Calculated properties

When Al (pressure: 6 GPa) is calculated with rSCAN, the electronic density of states near the Fermi level (within about 0.2 eV) is 0.337 states/eV per atom and the average electron speed at the Fermi level is 15.33 10⁵ m/s.